With r2SCAN, we obtain for AuNi₄Ho in F4̄3m a unit cell volume (Z = 4) of 327.6 Å³. Calculations on FeNa₂H₄ in I4/mmm with PET-OMat-S (machine-learned potential) yield a unit-cell volume (14 atoms) of 133.4 Å³. With optB86b-vdW, we obtain for InCl in Cmcm a volume of the conventional unit cell of 230.4 Å³ and a number of formula units Z of 4. Calculations on CaCl2·6H2O in P321 with r2SCAN+D3 yield a unit cell volume of 203.1 Å³, a number of formula units Z of 1 and a volume per atom of 9.670 Å³. Calculations on spinel Rh₂MgO₄ with MACE-MPA-0 (machine-learned potential) yield a unit cell volume (56 atoms) of 649.6 Å³. With SevenNet-0 (machine-learned potential), we obtain for CoRu₂Sc₃ in Cmmm a unit cell volume of 194.7 Å³ and a number of atoms in the cell of 12. With HSE06, we obtain for Zn₃MgGe₄As₈ in P1 a volume of the unit cell of 372.7 Å³ and a number of formula units Z of 1. With PBEsol, we obtain for Rb2Zn3(SeO3)4 in P21/c a conventional cell volume of 1471 Å³ and a number of atoms in the cell of 84.